GaAl2N2P in Cm by SevenNet-l3i5 (machine-learned potential) -> highest phonon frequency at q = 0 for the cell used in the calculation 633.0 1/cm
La2PtSi3 in Pmm2 by r2SCAN -> highest phonon frequency at q = 0 for the cell used in the calculation 400.2 1/cm
L10 IrMn in P4/mmm, +1.8% shear strain between [110] and [001] by PET-OMat-S (machine-learned potential) -> highest phonon frequency at q = 0 for the cell used in the calculation 251.2 1/cm, strain energy 2.346 meV/atom, σ_shear 3.103 GPa
In4BAs2PSb2 in Cm by r2SCAN -> highest phonon frequency at q = 0 for the cell used in the calculation 567.8 1/cm, In4BAs3Sb2–In4BP3Sb2 mixing energy (Cm endmembers as reference) 4.670 meV/atom